Simulation summary

[vdW-DF-cx] Cu2CoPbSe4 (space group I-42m) (remark: another spin order may be lower): net magnetic moment = 2.34 μB/formula unit
[LDA] PuAl4 (space group Imma) (remark: not the ground state): magnetic moment per formula unit = 5.44 μB
[r2SCAN+rVV10] CsGaP (space group P21/c): magnetic moment = 0.00 μB/formula unit
[r²SCAN] Mo4CoGaS8 (space group F-43m) (remark: another spin order may be lower): total spin moment = 2.00 μB per formula unit
[r²SCAN] Ba6MnNb4O18 (space group R-3m): total spin moment = 0.00 μB per formula unit
[r2SCAN+U] Sr2MnWO6 (space group P21/c): magnetic moment = 0.00 μB per formula unit
[PBEsol] Ta4CN3 (space group P-3m1): net moment per formula unit = 0.00 μB
[r2SCAN+U] Mn2Sn3O8 (space group C2/m): magnetic moment = 0.00 μB/formula unit
[r2SCAN+rVV10] CsMnUTe3 (space group Cmcm): magnetic moment per formula unit = 2.00 μB
[PBE] KFeAs2 (space group P21/m): net moment m per formula unit = 0.00 μ_B
[PBE0] LiYbAlF6 (space group P-31c): net magnetic moment = 0.00 μB per formula unit
[r²SCAN] Ti2NbRh3As3 (space group Imm2): magnetic moment = 0.89 μB per formula unit
[r²SCAN] Hg8Cd7ReTe8S8 (space group P1): net moment m per formula unit = 0.00 μ_B
[HSE06] Na6H(CN2)2F (space group P-3m1): magnetic moment = 0.00 μB/formula unit
[r²SCAN] Y2BeZn2Si (space group P3m1): total magnetic moment per formula unit = 0.00 μB
[PBEsol] Ba4FeCuO6 (space group C2/m) (remark: another spin order may be lower): total magnetic moment = 3.0 μB/formula unit